Computed values

## TiGeO4 (P2/c, No. 13)
GGA-PBEsol results
volume of the conventional unit cell: 116.5 Å³
number of atoms in the cell: 12
volume per atom: 9.704 Å³

## rubidium tetrathiotungstate (Rb2WS4) (C2/m, No. 12)
r2SCAN+rVV10 results
volume of the conventional unit cell: 844.8 Å³
number of formula units Z: 4
volume per atom: 30.17 Å³